Simulation summary

Ti3Fe8Al [R3m] | r2SCAN+SOC | magnetic anisotropy constant: -0.063 MJ/m³ | magnetic anisotropy energy: -0.0077 meV per magnetic atom | spin magnetisation: 1.06 T
rhombohedral LiScSe$_{2}$ (lithium scandium selenide) [R$\bar{3}$m, No. 166] | HSE06 | calculated band gap: 2.00 eV